First-principles data

Q: What does DFT (r2SCAN) give for Hf₃Co₂In₃ (space group No. 189)?
A: The C11 is 209 GPa, the C12 is 81.7 GPa, the C13 is 84.1 GPa, the C33 is 188 GPa and the C44 is 85.2 GPa.

Q: What does DFT (r2SCAN) give for Sr₂GaZrS₅ (space group No. 36)?
A: The C11 is 91.9 GPa, the C12 is 33.9 GPa, the C13 is 42.4 GPa, the C22 is 74.0 GPa, the C23 is 37.4 GPa and the C33 is 75.3 GPa.

Task: estimate the DFT (r2SCAN) result for Cu₁₅ZnAl₄ (space group No. 123).
Answer: C11 174 GPa, C12 135 GPa, C13 142 GPa, C33 171 GPa, C44 99.3 GPa and C66 92.6 GPa

Q: What does r²SCAN+rVV10 give for C₂H₉N₄O₅P (space group No. 2)?
A: The C11 is 49.2 GPa, the C12 is 28.3 GPa, the C13 is 10.1 GPa, the C22 is 43.3 GPa, the C23 is 13.4 GPa and the C33 is 28.9 GPa.

Q: What does DFT (r2SCAN) give for GdNiGa₄ (space group No. 63)?
A: The C11 is 172 GPa, the C12 is 48.9 GPa, the C13 is 78.6 GPa, the C22 is 174 GPa, the C23 is 54.0 GPa and the C33 is 151 GPa.

Q: What does r²SCAN+rVV10 give for CoRh₂Te₆ (space group No. 12)?
A: The C11 is 64.4 GPa, the C12 is 51.1 GPa, the C13 is 37.9 GPa, the C22 is 118 GPa, the C23 is 44.6 GPa and the C33 is 111 GPa.

Q: What does r²SCAN+rVV10 give for Tb₆NiBr₁₀ (space group No. 2)?
A: The C45 is 2.9 GPa, the C46 is -1.7 GPa and the C56 is -0.5 GPa.

Q: What does r²SCAN+rVV10 give for C₁₄H₃₀N₈O₄Pt (space group No. 2)?
A: The C11 is 26.7 GPa, the C12 is 8.6 GPa, the C13 is 15.5 GPa, the C22 is 47.9 GPa, the C23 is 11.5 GPa and the C33 is 26.6 GPa.

Task: estimate the DFT (r2SCAN) result for VMoMn₄ (space group No. 5).
Answer: C11 213 GPa, C12 45.1 GPa, C13 43.1 GPa, C22 190 GPa, C23 44.3 GPa and C33 202 GPa

Task: estimate the DFT (r2SCAN) result for Sr₂YMnS₅ (space group No. 36).
Answer: C44 15.3 GPa, C55 33.4 GPa and C66 29.8 GPa

Task: estimate the DFT (r2SCAN) result for CeO(SeO₄) (space group No. 15).
Answer: C44 13.1 GPa, C55 58.0 GPa, C66 13.9 GPa, C15 29.0 GPa, C25 2.3 GPa and C35 -31.2 GPa

Task: estimate the DFT (r2SCAN) result for Zr₂ON₂ (space group No. 1).
Answer: C45 5.2 GPa, C46 -0.1 GPa and C56 -0.5 GPa

Task: estimate the DFT (r2SCAN) result for ScNiGe₂ (space group No. 71).
Answer: C11 189 GPa, C12 52.9 GPa, C13 100 GPa, C22 261 GPa, C23 70.4 GPa and C33 180 GPa

Task: estimate the r²SCAN+rVV10 result for CuInGeSe4 (space group I-4).
Answer: C16 -1.2 GPa

Q: What does DFT (r2SCAN) give for Na2MgAlF7 (space group Imma)?
A: The C11 is 135 GPa, the C12 is 47.1 GPa, the C13 is 31.2 GPa, the C22 is 135 GPa, the C23 is 47.8 GPa and the C33 is 123 GPa.

Q: What does DFT (r2SCAN) give for La₄Ni₃Rh (space group No. 25)?
A: The C44 is 29.5 GPa, the C55 is 13.6 GPa and the C66 is 13.9 GPa.

Task: estimate the DFT (r2SCAN) result for KGd(CO₃)₂ (space group No. 15).
Answer: C46 4.7 GPa

Q: What does DFT (r2SCAN) give for Sr₂AgSi₂ (space group No. 12)?
A: The C11 is 70.8 GPa, the C12 is 37.0 GPa, the C13 is 19.2 GPa, the C22 is 88.4 GPa, the C23 is 37.0 GPa and the C33 is 86.7 GPa.

Q: What does DFT (r2SCAN) give for Ba₆AgIn (space group No. 139)?
A: The C11 is 24.6 GPa, the C12 is 8.9 GPa, the C13 is 6.8 GPa, the C33 is 24.4 GPa, the C44 is 7.8 GPa and the C66 is 9.6 GPa.

Task: estimate the r²SCAN+U result for Rb7EuFe6O2(PO4)8 (space group P-1).
Answer: C45 -2.5 GPa, C46 5.3 GPa and C56 2.2 GPa

Task: estimate the DFT (r2SCAN) result for Ca₆TiO₈ (space group No. 225).
Answer: C11 223 GPa, C12 61.5 GPa and C44 76.0 GPa

Task: estimate the r²SCAN+rVV10 result for AgBSe₂ (space group No. 2).
Answer: C24 -2.3 GPa, C25 4.5 GPa, C26 7.8 GPa, C34 0.9 GPa, C35 -0.6 GPa and C36 -1.5 GPa

Q: What does DFT (r2SCAN) give for BaMg₂Rh (space group No. 63)?
A: The C11 is 68.8 GPa, the C12 is 22.9 GPa, the C13 is 35.3 GPa, the C22 is 50.6 GPa, the C23 is 17.2 GPa and the C33 is 55.9 GPa.

Task: estimate the r²SCAN+U result for Ti2VO4 (space group Fdd2).
Answer: C11 279 GPa, C12 131 GPa, C13 142 GPa, C22 215 GPa, C23 104 GPa and C33 384 GPa